Calculated properties

| Formula | Functional | Remark | Result |
|---|---|---|---|
| Ta0.8Sc0.2O2.3/GaN | r2SCAN with hybrid band edges | a learned potential made the glass | hole injection barrier 1.163 eV |
| crystalline V3WN4/ZrO2 interface, interfacial oxygen 4.5 nm⁻² | r2SCAN with HSE06 band edges | a learned potential made the glass; doubtful | hole barrier height 3.032 eV |
| Sr3Ba on amorphous HfSiO4 | r2SCAN with HSE06 band edges | a learned potential made the glass; doubtful | hole barrier height 5.19 eV |
| amorphous Si0.5Zr0.5O1.22N0.52 on GaN | r2SCAN with hybrid band edges | a learned potential made the glass | hole injection barrier 0.126 eV |
| B0.7Sr0.3O1.35/GaN | r2SCAN with hybrid band edges | a learned potential made the glass | hole injection barrier 1.761 eV |
| crystalline W3Be on amorphous ZrO2 with 2 O/nm² between them | r2SCAN with HSE06 band edges | a learned potential made the glass; doubtful | hole barrier height 3.891 eV |
| largely disordered Al3Os/Al2O3 interface | r2SCAN with HSE06 band edges | a learned potential made the glass; doubtful | hole barrier height 4.614 eV |
| crystalline TaVN2 on amorphous HfO2 with 2 O/nm² between them | r2SCAN with HSE06 band edges | a learned potential made the glass; doubtful | hole barrier height 3.811 eV |
| Ba2Nd2O5/4H-SiC | r2SCAN with hybrid band edges | a learned potential made the glass; 4f levels left out | hole injection barrier 1.154 eV |
| largely disordered NiTa/Al2O3 interface, interfacial oxygen 7 nm⁻² | r2SCAN with HSE06 band edges | a learned potential made the glass; doubtful | hole barrier height 3.881 eV |
| Nd0.6Si0.4O1.7/4H-SiC | r2SCAN with hybrid band edges | a learned potential made the glass; 4f levels left out | hole injection barrier 1.936 eV |
| Zr3Sc on amorphous ZrO2 | r2SCAN with HSE06 band edges | a learned potential made the glass; doubtful | hole barrier height 4.25 eV |
| amorphous Zr0.9Al0.1O1.95 on GaN | r2SCAN with hybrid band edges | a learned potential made the glass | hole injection barrier 1.034 eV |
| Al0.8Ca0.2O1.4/4H-SiC | r2SCAN with hybrid band edges | a learned potential made the glass | hole injection barrier 2.498 eV |
| crystalline Mo3Ta/ZrO2 interface | r2SCAN with HSE06 band edges | a learned potential made the glass; doubtful | hole barrier height 3.833 eV |
| Ta3Bi/HfO2 interface | r2SCAN with HSE06 band edges | a learned potential made the glass; doubtful | hole barrier height 4.11 eV |
| Al0.8P0.2O1.7/GaN | r2SCAN with hybrid band edges | a learned potential made the glass | hole injection barrier 1.55 eV |
| largely disordered MoTl/HfO2 interface, interfacial oxygen 4.5 nm⁻² | r2SCAN with HSE06 band edges | a learned potential made the glass; doubtful | hole barrier height 3.404 eV |
| Pb3Sn/SiO2 interface | r2SCAN with HSE06 band edges | a learned potential made the glass; doubtful | hole barrier height 5.297 eV |
| Pt3Re/ZrO2 interface | r2SCAN with HSE06 band edges | a learned potential made the glass; doubtful | hole barrier height 3.051 eV |
| largely disordered LuTa/ZrO2 interface | r2SCAN with HSE06 band edges | a learned potential made the glass; doubtful | hole barrier height 4.285 eV |
| Ru3Ca on amorphous HfO2 | r2SCAN with HSE06 band edges | a learned potential made the glass; doubtful | hole barrier height 4.49 eV |
| amorphous Ca0.5Ti0.5O1.09N0.27 on 4H-SiC | r2SCAN with hybrid band edges | a learned potential made the glass | hole injection barrier 1.516 eV |
| crystalline AlTi/ZrO2 interface, interfacial oxygen 4.5 nm⁻² | r2SCAN with HSE06 band edges | a learned potential made the glass; doubtful | hole barrier height 4.024 eV |